Compound	Space group	Case	Theory	Result	observed
YAgS2	I41md	-	HSE06 hybrid DFT	theoretical least direct gap 3.10 eV; density 4.90 g/cm³; energy above competing phases 21 meV/atom	-
Be4CaBaN4	P4/mcc	-	HSE06 hybrid DFT	theoretical least direct gap 3.00 eV	-
CuSi2P3	Imm2	-	HSE06+D3	theoretical least direct gap 0.21 eV; density 3.40 g/cm³; energy above competing phases 7 meV/atom	-
Sn4O(PO4)2	I-4	-	HSE06 hybrid DFT	theoretical least direct gap 3.46 eV	-
Sn5SiO12P2	Iba2	-	HSE06 hybrid DFT	theoretical least direct gap 4.33 eV	-
Ta2SrO6	P-31m	-	HSE06 hybrid DFT	theoretical least direct gap 6.05 eV	Ta2SrO6 (orthorhombic, Pnma): band gap 4.4 eV
Zn2Hf3Ta2O13	P1	no spin	HSE06 hybrid DFT	theoretical least direct gap 5.16 eV; density 9.28 g/cm³	-
ZnMgS2	Pna21	-	HSE06 hybrid DFT	theoretical least direct gap 3.96 eV; density 2.99 g/cm³; energy above competing phases 14 meV/atom	-
AlBiSr2O6	C2/m	-	r2SCAN meta-GGA	theoretical least direct gap 1.44 eV	-
Si2As6O7	R-3	-	HSE06 hybrid DFT	theoretical least direct gap 3.34 eV	-
Cs2SrMgBi2	Ibam	-	HSE06 hybrid DFT	theoretical least direct gap 1.42 eV	-
SrSiAs2	I-42d	-	HSE06 hybrid DFT	theoretical least direct gap 1.58 eV	-